Simulation summary

La2NiPt6Ge (C2/m)
functional: DFT-r2SCAN
DOS(E$_F$) (with SOC): 0.43 per eV per atom

EuPtSb (Pnma)
functional: DFT-r2SCAN
DOS(E$_F$) (with SOC): 1.12 per eV per atom

La$_6$SnTe$_5$ (C2/m)
functional: r²SCAN+rVV10
DOS(E$_F$) (with SOC): 0.53 per eV per atom

Y$_2$Ag$_3$Au$_2$ (Cmmm)
functional: DFT-r2SCAN
DOS(E$_F$) (with SOC): 0.39 per eV per atom

K$_4$Cu$_8$Te$_{11}$ (C2/m)
functional: r²SCAN+rVV10
DOS(E$_F$) (with SOC): 0.10 per eV per atom

ZrNbMoIr (F$\bar{4}$3m)
functional: DFT-r2SCAN
DOS(E$_F$) (with SOC): 0.26 per eV per atom

ScHf$_2$Co$_2$ (P4/mbm)
functional: DFT-r2SCAN
DOS(E$_F$) (with SOC): 0.94 per eV per atom
cohesion energy calculated with SO coupling: 5.24 eV atom⁻¹

Zr10Bi3Sb3 (P-62m)
functional: DFT-r2SCAN
DOS(E$_F$) (with SOC): 0.80 per eV per atom

Ba3Zn2Sn3 (Cmcm)
functional: DFT-r2SCAN
DOS(E$_F$) (with SOC): 0.51 per eV per atom

BaMg$_2$PtZn (I4mm)
functional: DFT-r2SCAN
DOS(E$_F$) (with SOC): 0.52 per eV per atom

La$_4$Ni$_3$Ir (Pmm2)
functional: DFT-r2SCAN
DOS(E$_F$) (with SOC): 0.72 per eV per atom
cohesion energy calculated with SO coupling: 4.84 eV atom⁻¹

Fe$_3$Ir$_4$ (I4/mmm)
functional: DFT-r2SCAN
DOS(E$_F$) (with SOC): 0.84 per eV per atom
cohesion energy calculated with SO coupling: 5.67 eV atom⁻¹

Ba$_3$Au$_2$Zn$_2$Sb$_4$ (P$\bar{3}$m1)
functional: r²SCAN+rVV10
DOS(E$_F$) (with SOC): 0.04 per eV per atom

Sr2CePaP4 (P2/m)
functional: r²SCAN+rVV10
DOS(E$_F$) (with SOC): 0.43 per eV per atom

Ca$_6$PtAg$_5$ (Cmmm)
functional: DFT-r2SCAN
DOS(E$_F$) (with SOC): 0.71 per eV per atom

delafossite TlYbSe$_2$
functional: r²SCAN+rVV10
DOS(E$_F$) (with SOC): 0.83 per eV per atom

BaTa$_2$As$_2$ (I4/mmm)
functional: DFT-r2SCAN
DOS(E$_F$) (with SOC): 0.43 per eV per atom

Sc$_2$Ir$_3$Si$_5$ (Ibam)
functional: DFT-r2SCAN
DOS(E$_F$) (with SOC): 0.35 per eV per atom
cohesion energy calculated with SO coupling: 5.96 eV atom⁻¹

CuScTe$_2$ (P2/m)
functional: r²SCAN+rVV10
DOS(E$_F$) (with SOC): 0.03 per eV per atom

MgPd$_2$Sb (P4/mmm)
functional: DFT-r2SCAN
DOS(E$_F$) (with SOC): 0.33 per eV per atom

Co$_3$Ni$_2$Pt$_2$ (C2/m)
functional: DFT-r2SCAN
DOS(E$_F$) (with SOC): 0.88 per eV per atom
cohesion energy calculated with SO coupling: 4.84 eV atom⁻¹

Y$_6$BiAs$_3$S$_2$ (C2/m)
functional: DFT-r2SCAN
DOS(E$_F$) (with SOC): 0.28 per eV per atom

Rb$_2$ScNp$_3$O$_{12}$ (R$\bar{3}$m)
functional: DFT-r2SCAN
DOS(E$_F$) (with SOC): 0.53 per eV per atom

Zr4TaN4 (I4/m)
functional: DFT-r2SCAN
DOS(E$_F$) (with SOC): 0.28 per eV per atom
cohesion energy calculated with SO coupling: 7.11 eV atom⁻¹